Task: estimate the PET-MAD-S 1.6 (machine-learned potential) result for KIn2Ga (No. 216).
Answer: volume of the conventional unit cell (16 atoms) 429.4 Å³

Task: estimate the r2SCAN+U result for Cs3FeF5 (No. 15).
Answer: volume of the conventional unit cell 826.2 Å³, number of formula units Z 4 and volume per atom 22.95 Å³

Task: estimate the r2SCAN+rVV10 result for Rb3UNp3Se8 (No. 166).
Answer: volume of the conventional unit cell (hexagonal axes) 1506 Å³ and number of atoms in the cell 45

Q: What does r2SCAN+rVV10 give for Ba3Tl2O (No. 63)?
A: The volume of the conventional unit cell is 864.7 Å³, the number of formula units Z is 4 and the volume per atom is 36.03 Å³.

Task: estimate the DFT-r2SCAN result for La2CuMnSe5 (No. 36).
Answer: volume of the conventional unit cell (36 atoms) 853.2 Å³

Task: estimate the DFT-r2SCAN result for BaSr2O3 (P-3m1).
Answer: volume of the conventional unit cell (Z = 1) 110.9 Å³

Task: estimate the DFT-r2SCAN result for Fe3As2O8 (No. 2).
Answer: volume of the conventional unit cell (Z = 1) 162.7 Å³

Task: estimate the r2SCAN+U result for MgMnF6 (R-3).
Answer: volume of the conventional unit cell (hexagonal axes) 281.0 Å³, number of formula units Z 3 and volume per atom 11.71 Å³

Q: What does DFT-r2SCAN give for Co2RhIrSe8 (No. 10)?
A: The volume of the conventional unit cell is 222.4 Å³, the number of formula units Z is 1 and the volume per atom is 18.53 Å³.

Task: estimate the DFT-r2SCAN result for MgCd2S3 (No. 71).
Answer: volume of the conventional unit cell (Z = 2) 233.8 Å³

Task: estimate the SevenNet-l3i5 (machine-learned potential) result for PtMn (No. 166) (remark: not the ground state; doubtful: it relaxed to a cell whose proportions differ from the given one's by over 8%).
Answer: volume of the conventional unit cell (hexagonal axes, 6 atoms) 89.96 Å³ and volume per atom 14.99 Å³

Task: estimate the r2SCAN+rVV10 result for TlAcI4 (No. 12).
Answer: volume of the conventional unit cell (Z = 2) 575.8 Å³